Compound & Symmetry & Method & Valence spin splitting [meV] & Valence spin splitting coefficient α [eV Å] & Conduction spin splitting [meV] & Conduction spin splitting coefficient α [eV Å] \\
\hline
AgSnVO$_5$ & C2/c & r²SCAN + SOC & 0.00 & 0.00 & 0.00 & 0.00 \\